Within r2SCAN+rVV10, KNaHfBr₆ [P-31c] is found to have a hole mass (in the ab plane) of 19 m_e and a hole mass (along c) of 3.1 m_e.

Within r2SCAN+rVV10, RbZnCl₃ [Cmc2₁] is found to have a hole mass (along a) of 0.84 m_e, a hole mass (along c) of 9.4 m_e and a hole mass (along b) of 20 m_e.

Within r2SCAN+rVV10, Na₃La₃SnS₈ [R-3m] is found to have a hole mass (in the ab plane) of 2.9 m_e and a hole mass (along c) of 1.6 m_e.

Within r2SCAN+U, LiMn2(P2O7)2 [P1] is found to have a hole mass (at 6° from [1−10]) of 2.3 m_e and a hole mass (at 20° from [110]) of 4.0 m_e.

Li₈OsO₆ [P-1] was studied in r2SCAN, where its hole mass (along b) equals 5.5 m_e.

BaBiSe₃ [P2₁2₁2₁] was studied in r2SCAN+rVV10, where its hole mass (along c) equals 0.74 m_e, its hole mass (along a) equals 0.85 m_e and its hole mass (along b) equals 1.7 m_e.

Within r2SCAN+rVV10, Na₂LaPrS₄ [P2/m] is found to have a hole mass (normal to the bc plane) of 0.92 m_e, a hole mass (along c) of 2.5 m_e and a hole mass (along b) of 2.5 m_e.

NaSn₂SbBr₈ [P2/m] was studied in r2SCAN+rVV10, where its hole mass (at 8° from [10−1]) equals 0.37 m_e, its hole mass (along b) equals 0.70 m_e and its hole mass (at 12° from [101]) equals 0.81 m_e.

MgMoF5 [P21/c] was studied in r2SCAN+U, where its hole mass (along b) equals 16 m_e, its hole mass (at 8° from [101]) equals 19 m_e and its hole mass (at 16° from [10−1]) equals 38 m_e.

ν-DyBO₃ was studied in r2SCAN, where its hole mass (at 4° from [1−1−1]) equals 1.3 m_e, its hole mass (at 3° from [01−1]) equals 2.8 m_e and its hole mass (at 20° from [111]) equals 11 m_e.

KMoH2Cl8 [P-1] was studied in r2SCAN+U+rVV10, where its hole mass (at 6° from [01−1]) equals 3.1 m_e and its hole mass (at 12° from [1−1−1]) equals 6.3 m_e.

Cu2HfTeSe2 [C2/m] was studied in r2SCAN, where its hole mass (along b) equals 0.12 m_e, its hole mass (at 5° from c) equals 0.59 m_e and its hole mass (at 5° from the normal to the bc plane) equals 2.8 m_e.

C₉H₇N₃ [P-1] was studied in r2SCAN+rVV10, where its hole mass (at 4° from a) equals 3.4 m_e, its hole mass (at 13° from c) equals 10 m_e and its hole mass (at 13° from the normal to the ac plane) equals 17 m_e.

C₁₄H₁₄Cl₂N₂O₄ [P-1] was studied in r2SCAN+rVV10, where its hole mass (at 4° from a) equals 1.1 m_e and its hole mass (along b) equals 6.0 m_e.

C₁₀H₈F₃LiN₄O [P-1] was studied in r2SCAN+rVV10, where its hole mass (at 8° from [10−1]) equals 7.0 m_e, its hole mass (at 15° from [110]) equals 8.0 m_e and its hole mass (at 11° from [1−11]) equals 26 m_e.

RbCuAu₂S₂ [C2/m] was studied in r2SCAN+rVV10, where its hole mass (along a) equals 0.36 m_e, its hole mass (along b) equals 0.49 m_e and its hole mass (along c) equals 1.2 m_e.